Computed values

Task: estimate the r2SCAN+rVV10 result for Tl2Al4Te9 (P4/m).
Answer: V/N 31.7 Å^3/atom

Q: What does r2SCAN give for RbWO3F (Cm)?
A: The volumetric mass density is 5.82 g/cm^3 and the cohesive energy E_c is 5.61 eV atom⁻¹.

Task: estimate the r2SCAN+rVV10 result for Ag2GaBSe4 (I-4) (remark: without LO-TO splitting).
Answer: maximum zone-center phonon frequency (no LO-TO splitting) 545 1/cm

Q: What does r2SCAN give for Ti2RhSb3 (P-4m2)?
A: The V/N is 19.9 Å^3/atom.

Q: What does r2SCAN give for YNi8BeSi4 (I4/mcm)?
A: The magnetization M is 0.00 Bohr magnetons per atom.

Q: What does PET-MAD-S 1.6+D3(BJ) (machine-learned potential) give for 2H-SnS2 (-0.5% (0001) biaxial strain)?
A: The V/N is 22.7 Å^3/atom.

Task: estimate the r2SCAN+rVV10 result for Sr2Nb5O9 (P4/mmm).
Answer: E_f -2.85 eV atom⁻¹

Q: What does r2SCAN+rVV10 give for CaRu2SiAs (P4/nmm)?
A: The magnetization M is 0.00 Bohr magnetons per atom.